Simulation summary

compound; symmetry; theory; ΔEf [eV/atom]
HoYAg2Te4; Cmm2; r2SCAN+rVV10; -1.1